- CsSbO5H4 (P-1, #2): GW (G₀W₀@r²SCAN) calculated smallest valence-to-conduction band separation at the same k-point 6.78 eV, Z_VBM 0.78, Z_CBM 0.85, bandgap calculated with spin–orbit coupling (SOC) 6.74 eV, calculated direct band gap with SOC 6.79 eV
- SnMgAgKO4 (P2_1/c, #14): HSE06 calculated smallest valence-to-conduction band separation at the same k-point 2.98 eV
- CdNa2SiS4 (I-4, #82): r2SCAN calculated smallest valence-to-conduction band separation at the same k-point 3.54 eV
- Na3ErP2O8 (C2/m, #12): r2SCAN (remark: 4f levels left out) calculated smallest valence-to-conduction band separation at the same k-point 5.61 eV
- BSeS (P-1, #2): HSE06 calculated smallest valence-to-conduction band separation at the same k-point 2.87 eV, bandgap calculated with spin–orbit coupling (SOC) 2.66 eV
- tetragonal TlS (I4/mcm, #140), based on the r²SCAN-rVV10 crystal structure: PBE0 calculated smallest valence-to-conduction band separation at the same k-point 2.11 eV [observed: TlS (TlS II, α-NaFeO2 type, R-3m): optical gap 1.0 eV (298 K, high-pressure phase retained at ambient pressure, uncertainty 0.1 eV, optical absorption)]
- Ba2GaUO6 (Fm-3m): r²SCAN+U calculated smallest valence-to-conduction band separation at the same k-point 2.68 eV, bandgap calculated with spin–orbit coupling (SOC) 2.46 eV
- Dy2O6S (C2/c, #15): HSE06 (remark: 4f levels left out) calculated smallest valence-to-conduction band separation at the same k-point 7.17 eV
- BiLuO3 (Pnma, #62): HSE06 calculated smallest valence-to-conduction band separation at the same k-point 3.96 eV, bandgap calculated with spin–orbit coupling (SOC) 3.53 eV, calculated direct band gap with SOC 3.53 eV
- La2ReO5 (I4/m): HSE06 calculated smallest valence-to-conduction band separation at the same k-point 2.15 eV
- BeTl2F4 (Pnma, #62): HSE06 calculated smallest valence-to-conduction band separation at the same k-point 5.51 eV, bandgap calculated with spin–orbit coupling (SOC) 5.14 eV, calculated direct band gap with SOC 5.23 eV
- Hf2TeO6 (P2_1/c, #14): r²SCAN+rVV10 calculated smallest valence-to-conduction band separation at the same k-point 2.63 eV
- Te3Se3 (R3, #146): HSEsol calculated smallest valence-to-conduction band separation at the same k-point 1.56 eV, theoretical density 5.70 g cm⁻³, ΔE vs. competing phases 8 meV/atom [observed: Se0.5Te0.5 (alloy, P3121): optical gap 0.75 eV (approximate, nominal composition, optical absorption)]
- Mo2SiO8 (C222_1, #20): HSE06 calculated smallest valence-to-conduction band separation at the same k-point 2.46 eV, bandgap calculated with spin–orbit coupling (SOC) 2.35 eV
- NH4IO4 (I41/a): HSE06+D3 calculated smallest valence-to-conduction band separation at the same k-point 4.73 eV, bandgap calculated with spin–orbit coupling (SOC) 4.72 eV, theoretical density 3.12 g cm⁻³, ΔE vs. competing phases 346 meV/atom [observed: density 3.056 g/cm³ (tetragonal, 291 K)]
- MnCr2GeS6 (R3): HSE06 calculated smallest valence-to-conduction band separation at the same k-point 1.63 eV
- C8H4F4N2O (P-1, #2): HSE06 calculated smallest valence-to-conduction band separation at the same k-point 4.83 eV, bandgap calculated with spin–orbit coupling (SOC) 4.59 eV
- CuSeO3 (C2/m, #12): HSE06 calculated smallest valence-to-conduction band separation at the same k-point 3.37 eV
- Ca10(O2)(PO4)6 (P-3): HSE06 calculated smallest valence-to-conduction band separation at the same k-point 5.10 eV, bandgap calculated with spin–orbit coupling (SOC) 5.08 eV
- AuNiCs2Br6 (I4/mmm, #139): r²SCAN+U+rVV10 calculated smallest valence-to-conduction band separation at the same k-point 0.45 eV, bandgap calculated with spin–orbit coupling (SOC) 0.45 eV
- NaErSe2 (R-3m): r2SCAN (remark: 4f levels left out) calculated smallest valence-to-conduction band separation at the same k-point 3.29 eV
- CuLuBaSe2S (Cmcm, #63): HSE06 calculated smallest valence-to-conduction band separation at the same k-point 2.18 eV, bandgap calculated with spin–orbit coupling (SOC) 1.79 eV
- NpCaLi2F8 (C2, #5): HSE06 calculated smallest valence-to-conduction band separation at the same k-point 4.07 eV
- C7H4CuNS2 (I-4, #82): HSE06 calculated smallest valence-to-conduction band separation at the same k-point 3.28 eV, bandgap calculated with spin–orbit coupling (SOC) 3.25 eV